{"compound": "intermetallic Pt7Cu", "space_group": "Fm-3m, no. 225", "system": "(111) slab", "method": "r2SCAN", "surface energy per unit area [J m-2]": 1.7}
{"compound": "Ag2HfO3", "space_group": "P63/mcm", "system": "(21-30) surface", "method": "r2SCAN", "remark": "may be polar", "surface energy per unit area [J m-2]": 0.9}